Simulation summary

Compound	Space group	Case	Method	Surface ionization energy [eV]
wurtzite AlP	P63mc	(10-10) surface, 6.7 Å film	PBE+D3(BJ)	5.75